Q: What does HSE06 give for a samarium substitutional on calcium in Ca₃WO₆ (R-3) (remark: further charges may be stable; 4f levels left out)?
A: The transition level ε(0/+1) measured from the VBM is 4.12 eV and the transition level ε(0/+1) measured down from the CBM is 0.75 eV.

Q: What does r2SCAN give for a carbon substitutional on nitrogen paired with a lithium substitutional on gallium in GaN (remark: C_N–Li_Ga(+3) can rearrange into a lower defect; C_N–Li_Ga can rearrange into a lower defect)?
A: The transition level ε(+1/+3) measured from the VBM is 0.82 eV.

Q: What does HSE06 give for the manganese interstitial in ZnO?
A: The transition level ε(+2/+3) measured from the VBM is 0.18 eV and the transition level ε(+2/+3) measured down from the CBM is 2.35 eV.

Task: estimate the r2SCAN with HSE06 band edges result for a phosphorus interstitial in Ga₅P₃Se₃ (Pmm2) (remark: further charges may be stable).
Answer: transition level ε(−1/+1) measured from the VBM 0.79 eV and transition level ε(−1/+1) measured down from the CBM 0.80 eV